| Compound | Space group | Theory | Result |
|---|---|---|---|
| InPd₄Bi₂Sb | #44 | GGA-PBEsol | unit-cell volume 334.8 Å³; number of atoms in the cell 16; volume per atom 20.93 Å³ |
| Li₂SrCoO₄ | #121 | r²SCAN | unit-cell volume 187.8 Å³; number of atoms in the cell 16 |
| tin(IV) selenide | #166 | r²SCAN+rVV10 | unit-cell volume (hexagonal axes, Z = 3) 241.1 Å³ |
| Zr3Ir2In3 | P-62m | r²SCAN | unit-cell volume (Z = 1) 161.5 Å³ |
| PbInPuCl₆ | #163 | r²SCAN+rVV10 | unit-cell volume 590.9 Å³; number of atoms in the cell 18; volume per atom 32.83 Å³ |
| TiSiAs | #12 | r²SCAN+rVV10 | unit-cell volume 192.1 Å³; number of formula units Z 4 |
| LaTa₃O₉ | #11 | HSE | unit-cell volume 385.1 Å³; number of formula units Z 2; volume per atom 14.81 Å³ |
| LaIn₂Bi | #123 | r²SCAN | unit-cell volume (4 atoms) 114.8 Å³ |
| AuCu3-type YTl₃ | #221 | r²SCAN | unit-cell volume (4 atoms) 105.9 Å³ |
| PdNb2Se6 | C2/m | rev-vdW-DF2 | unit-cell volume 388.1 Å³; number of formula units Z 2 |
| NbRu₄MoC₆ | #187 | GGA-PBEsol | unit-cell volume 119.4 Å³; number of formula units Z 1; volume per atom 9.951 Å³ |
| MnFe₃Pt₁₂ | #123 | r²SCAN | unit-cell volume 235.7 Å³; number of formula units Z 1 |
| ordered GeSSe₀.₇₅Te₀.₂₅ | #156 | LDA | unit-cell volume (12 atoms) 246.3 Å³ |
| HfCuGa | #194 | HSE | unit-cell volume 97.81 Å³; number of formula units Z 2 |
| ordered Sn₀.₇₅Ge₀.₂₅Te | #13 | MACE-MPA-0 (machine-learned potential) | unit-cell volume 500.2 Å³; number of atoms in the cell 16 |
| Mg₃Ni₂Rh | #164 | r²SCAN | unit-cell volume (Z = 2) 168.0 Å³; volume per atom 14.00 Å³ |
| MgHgSe₂ | #186 | PET-OMat-S (machine-learned potential) | unit-cell volume 230.4 Å³; number of formula units Z 2 |
| CsNpF6 | R-3 | r²SCAN+U | unit-cell volume (hexagonal axes, Z = 3) 461.3 Å³ |
| barium zincate | #152 | BEEF-vdW | unit-cell volume (Z = 3) 211.5 Å³; volume per atom 17.62 Å³ |
| Ca₃Pt₂Zn₂P₄ | #164 | r²SCAN | unit-cell volume (11 atoms) 215.2 Å³ |
| CoCu₄Al₅ | #12 | LDA | unit-cell volume 259.1 Å³; number of atoms in the cell 20 |
| Pb₂Hg₃SnS₆ | #156 | GGA-PBEsol | unit-cell volume 270.3 Å³; number of formula units Z 1 |
| CsSmCdSe₃ | #63 | r²SCAN | unit-cell volume (Z = 4) 791.3 Å³; volume per atom 32.97 Å³ |
| WTi3Si4 | Pmm2 | GGA-PBEsol | unit-cell volume 116.2 Å³; number of formula units Z 1 |
| C₅Si₃ | #156 | GFN1-xTB (tight binding) | unit-cell volume (Z = 1) 79.90 Å³ |
| AuCuO₂ | #166 | PET-OMat-S (machine-learned potential) | unit-cell volume (hexagonal axes, 12 atoms) 175.4 Å³ |
| Li₂Ba₂ZrS₅ | #12 | GGA-PBEsol | unit-cell volume 450.6 Å³; number of atoms in the cell 20; volume per atom 22.53 Å³ |
| KAsHf₂O₆ | #38 | PET-OMat-S (machine-learned potential) | unit-cell volume 282.4 Å³; number of formula units Z 2; volume per atom 14.12 Å³ |
| Y₄ScSe₄ | #87 | SevenNet-l3i5 (machine-learned potential) | unit-cell volume 443.6 Å³; number of formula units Z 2 |
| Cs₂Ag₂TiSe₄ | #132 | LDA | unit-cell volume (Z = 2) 507.7 Å³; volume per atom 28.20 Å³ |
| Ni₇O₈ | #47 | r²SCAN+U | unit-cell volume 142.2 Å³; number of atoms in the cell 15 |
| NaCoPu₂N₄ | #63 | r²SCAN | unit-cell volume 475.5 Å³; number of atoms in the cell 32 |